- Cs₂HgPdCl₆ [I4/mmm]: r2SCAN and r2SCAN+rVV10 highest polar longitudinal frequency 339 cm-1